DFT results

## SrCa$_{3}$Pt$_{2}$Cu$_{2}$Al$_{8}$ [No. 8]
BEEF-vdW results
calculated band gap: 0.00 eV

## Hf3Si4Se [I-4m2]
r²SCAN results
volume: 17.1 Å³/atom